DFT results

1. rhombohedral manganese phosphorus triselenide (MnPSe3) (R-3, rhombohedral), (10-11) face, Se termination above Mn, Se, Se and P: r²SCAN+rVV10 surface energy 0.5 J/m²
2. rhombohedral Bi3Te4 (bismuth telluride) (R-3m, rhombohedral), (0001) face, Te termination above Bi: r²SCAN+rVV10 surface energy 0.2 J/m²
3. orthorhombic Mo2Ni6P3 (molybdenum nickel phosphide) (Pmmn, orthorhombic), (031) face, spin-restricted: DFT (r2SCAN) surface energy 2.1 J/m²
4. tetragonal Ba2Zn2As2O (112) (P-4m2, tetragonal): r²SCAN+rVV10 surface energy 0.7 J/m²
5. BaIrCu (C2/m), (100) surface, 10.6 Å film: PET-OMat-S (machine-learned potential) surface energy 0.5 J/m²
6. trigonal NiPt3Al6 intermetallic (P3m1, trigonal), (10-10) face, spin-restricted: DFT (r2SCAN) surface energy 1.7 J/m²
7. monoclinic Sr2O2(O2) (C2/m, monoclinic), (001) face: DFT (r2SCAN) (remark: perhaps lowered by a distortion) surface energy 0.1 J/m²
8. rhombohedral KYbS2 (potassium ytterbium sulfide) (R-3m, rhombohedral), (10-11) face, half a layer of K termination above S: DFT (r2SCAN) surface energy 0.6 J/m²
9. tetragonal Ir4Ge5 (iridium germanide) (P-4c2, tetragonal), (001) face, half a layer of IrGe2 termination above Ir: DFT (r2SCAN) surface energy 1.7 J/m²
10. monoclinic Ba3Ge2N2 (20-1) (P21/m, monoclinic): r²SCAN+rVV10 surface energy 0.7 J/m²
11. monoclinic PbSnSTe (010) (Cm, monoclinic), thickness t = 10.7 Å: DFT (r2SCAN) surface energy 0.3 J/m²
12. YNiAg (Pmma), (001) surface, no spin: DFT (r2SCAN) surface energy 0.8 J/m²
13. orthorhombic Y12MnCo4Pb intermetallic (Immm, orthorhombic), (110) face: DFT (r2SCAN) (remark: perhaps lowered by a distortion) surface energy 1.1 J/m²
14. Li2SiSb (P4/mmm), (111) surface: DFT (r2SCAN) surface energy 0.4 J/m²
15. rhombohedral MgInGaO4 (magnesium indium gallium oxide) (R3m, rhombohedral), (11-20) face: DFT (r2SCAN) surface energy 1.4 J/m²
16. C49 HfSi2 (Cmcm), (131) surface: r²SCAN+rVV10 surface energy 1.8 J/m²
17. L12 La3In (100): DFT (r2SCAN) surface energy 0.8 J/m²
18. orthorhombic InAlO3 (indium aluminum oxide) (Pnma, orthorhombic), (021) face: DFT (r2SCAN) surface energy 1.6 J/m²
19. h-terbium indate (21-30): DFT (r2SCAN) surface energy 1.2 J/m²
20. monoclinic Pr3RuI3 (praseodymium ruthenium iodide) (P21/m, monoclinic), (100) face, I termination above I and Pr: r²SCAN+rVV10 surface energy 0.3 J/m²
21. tetragonal Zr3Ge (zirconium germanide) (P42/n, tetragonal), (001) face, Zr (out of ZrGe) termination above Ge (out of ZrGe), Zr, Zr, Zr, Zr, ZrGe, ZrGe and Zr: DFT (r2SCAN) surface energy 1.8 J/m²
22. La2NiMnO6 (P21/c), (010) surface: r²SCAN+U surface energy 1.4 J/m²
23. triclinic Ba4VN4 (barium vanadium nitride) (P-1, triclinic), (100) face: DFT (r2SCAN) surface energy 0.4 J/m²
24. rhombohedral Bi6SiTe10 (0001) (R-3m, rhombohedral), Te termination above Bi, Te, Bi, Te, Te, Bi, Te and Si: r²SCAN+rVV10 surface energy 0.2 J/m²